First-principles data

DFT (PBEsol) run on ordered K0.6Na0.4Cl [Immm] finished: volume of the conventional unit cell = 536.1 Å³, number of atoms in the cell = 20
BLYP run on Ag1 In2 Ni1 Pd2 [P3m1] finished: volume of the conventional unit cell (6 atoms) = 107.8 Å³
r2SCAN meta-GGA run on YVO4 [P4/nbm] finished: volume of the conventional unit cell (12 atoms) = 140.2 Å³
rev-vdW-DF2 run on Au2 O5 Ru1 [I4mm] finished: volume of the conventional unit cell (16 atoms) = 225.3 Å³
r2SCAN meta-GGA run on Ca1 Cl6 Rb1 Sb1 [P312] finished: volume of the conventional unit cell (Z = 1) = 307.0 Å³
revPBE run on sapphire (Al2O3) finished: volume of the conventional unit cell (hexagonal axes) = 267.3 Å³, number of formula units Z = 6, volume per atom = 8.910 Å³
r2SCAN meta-GGA run on Ir1 Ru3 [P63/mmc] finished: volume of the conventional unit cell (8 atoms) = 109.2 Å³
SevenNet-0 (machine-learned potential) run on LuMn2O6 [P-31m] finished: volume of the conventional unit cell = 101.5 Å³, number of atoms in the cell = 9
r2SCAN+rVV10 run on Cl1 Cs1 F4 Tl4 [P-1] finished: volume of the conventional unit cell (10 atoms) = 254.4 Å³
MACE-MPA-0 (machine-learned potential) run on Ge1 Mg1 O4 Zn2 [Cm] finished: volume of the conventional unit cell (Z = 2) = 207.3 Å³
PET-OMat-S (machine-learned potential) run on Co1 Pd2 [Pnma] finished: volume of the conventional unit cell (12 atoms) = 168.5 Å³
r2SCAN+rVV10 run on Br2 Cl1 I1 K4 [Imma] finished: volume of the conventional unit cell (32 atoms) = 1149 Å³